Calculated properties

crystal & space group & functional & remark & magnetic moment [μB/formula unit] \\
\hline
W₂InLiO₈ & C2/c & r2SCAN meta-GGA & - & 0.00 \\
Sn₅Te₆ & R3̄m & rev-vdW-DF2 & - & 0.00 \\
monoclinic NbAlO₄ & - & HSE06 hybrid DFT & - & 0.00 \\
Ag₅Pt₂H₄ & Cmmm & r²SCAN+D4 & - & 0.00 \\
NiGaSn2O6 & R3 & r²SCAN+rVV10 & another spin order may be lower & 1.59 \\
TiSnO3 & C2/m & GGA-PBE & - & 0.00 \\
Au₉Si₂O₁₁N & P1 & r2SCAN meta-GGA & - & 0.00 \\
Ga₂Pt₄Li & P4₂/mnm & r2SCAN meta-GGA & - & 0.00 \\
ZnNa₂SiSe₃S & P4̄m2 & r²SCAN+rVV10 & - & 0.00 \\
SnAl₉Mn₃ & P6₃/mmc & r2SCAN meta-GGA & - & 0.00 \\
Co₂ZrP₂ & I4/mmm & PBEsol+SOC & other calculations of this phase find no net moment & 0.98 \\
Lu₂O₆S & C2/c & GGA-PBE & - & 0.00 \\
ZnCa₂₆O₂₇ & Fm3̄m & r²SCAN0 & - & 0.00 \\
NiCoFe₂ & P4/mmm & DFT-LDA & - & 4.62 \\
Y2NiTe6 & Amm2 & GGA-PBEsol & - & 0.00 \\
Cu2Al2O5 & P-1 & r2SCAN meta-GGA & - & 0.00 \\